* trigonal ordered NbTe₁.₅S₀.₅ (No. 156): r2SCAN+rVV10 local magnetic moment on S 0.04 Bohr magnetons
* tetragonal YPdAuSi₂ (No. 119): r²SCAN elastic shear modulus 57.9 GPa, Young's modulus 152 GPa, Poisson's ratio 0.31, density ρ 8.47 g/cm³, bulk modulus B 136 GPa, universal elastic anisotropy (AU) 0.19
* hexagonal aluminum diboride (AlB₂) (No. 191): anisotropic Eliashberg theory in r2SCAN r2SCAN superconducting critical temperature from the anisotropic Eliashberg equations with any spin–orbit coupling (SOC) correction applied 4.1 K
* tetragonal Y₄CoB₁₄ (No. 128): r²SCAN ε2^inter(0.5 eV) 48, ε2^inter(0.75 eV) 39, ε2^inter(1 eV) 22, ε2^inter(1.25 eV) 22, ε2^inter(1.5 eV) 21, ε2^inter(2 eV) 13
* tetragonal Mg₂HgCdS₄ (No. 121), free carriers (electrons): r2SCAN + SOC largest ratio of power factor to scattering time at room temperature 1.9 ×10¹⁰ W/(m K² s), largest ratio of power factor to scattering time at 600 K 5.1 ×10¹⁰ W/(m K² s), largest ratio of power factor to scattering time at 900 K 9.2 ×10¹⁰ W/(m K² s)
* monoclinic Cd₂Ge₃O₈ (No. 12), -2.4% axial strain in the [100] direction: r²SCAN lattice parameter along the a axis 10.64 Å, b lattice parameter 5.862 Å, length of lattice vector c 4.975 Å, density ρ 6.431 g/cm³, nearest-neighbor distance averaged over all atoms 1.931 Å, shortest O nearest-neighbour distance 1.862 Å
* Ge4SSe3 (Pm), +1% uniaxial strain along [010]: mBJ harmonic mean of the directional hole effective masses 1.256 mₑ
* orthorhombic Mg₅Sn₂ (No. 72): r²SCAN formation enthalpy -0.14 eV per atom